La2FeCoO6 in R-3 by r2SCAN → unit cell volume (hexagonal axes, 30 atoms) 344.4 Å³
CuTa in Pm-3m, no. 221 by vdW-DF2 → unit cell volume 31.91 Å³, number of formula units Z 1
GaCa2Ge3 in Cm, no. 8 by r2SCAN → unit cell volume (12 atoms) 260.8 Å³, volume per atom 21.73 Å³
Cu2Ni in Cmcm by PBEsol → unit cell volume 131.5 Å³, number of formula units Z 4, volume per atom 10.96 Å³
NpCsPo2 in P63/mmc, no. 194 by r2SCAN+rVV10 → unit cell volume (8 atoms) 348.6 Å³, volume per atom 43.58 Å³
GeSn7 in P-43m, no. 215 by PBEsol → unit cell volume (8 atoms) 265.4 Å³, volume per atom 33.18 Å³
CoK2CsO2 in I4/mmm, no. 139 by r2SCAN → unit cell volume 269.6 Å³, number of atoms in the cell 12
Ga3Hg3Te2SeI3 in P31m, no. 157 by PBEsol+D4 → unit cell volume 362.1 Å³, number of atoms in the cell 12, volume per atom 30.18 Å³
Mg4CdTe5 in P3m1 by r2SCAN+rVV10 → unit cell volume 673.0 Å³, number of atoms in the cell 20
Ru4ScSi3 in Im-3m, no. 229 by r2SCAN → unit cell volume (16 atoms) 209.3 Å³, volume per atom 13.08 Å³
B2SbAs in P-4m2, no. 115 by r2SCAN → unit cell volume (4 atoms) 63.53 Å³
Lu2CN2Cl4 in C2/m, no. 12 by r2SCAN+D4 → unit cell volume 466.9 Å³, number of formula units Z 2
Ti2IrSi5 in C222 by TM → unit cell volume (16 atoms) 214.9 Å³
Co2PtNi5 in P4/mmm by PET-OMat-S (machine-learned potential) → unit cell volume 91.78 Å³, number of formula units Z 1
MoWO4 in P-6m2, no. 187 by PBE+D3(BJ) → unit cell volume 68.72 Å³, number of formula units Z 1
BeMg3SeTe3 in Cm by PBEsol → unit cell volume 454.9 Å³, number of atoms in the cell 16, volume per atom 28.43 Å³